Simulation summary

[DFT (PBEsol)] RuSn₂ in No. 140: density of states within about 0.2 eV of the Fermi level = 0.639 states/eV per atom, Drude plasma energy (mean over directions) = 5.425 eV, Drude plasma energy (in the basal plane) = 5.804 eV, Drude plasma energy (along c) = 4.576 eV, resistivity times mean free path, ρλ (mean over directions) = 10.64 10⁻¹⁶ Ω m², resistivity times mean free path, ρλ (in the basal plane) = 9.709 10⁻¹⁶ Ω m²
[MS1] La₃Cu₂ in No. 139: density of states within about 0.2 eV of the Fermi level = 0.980 states/eV per atom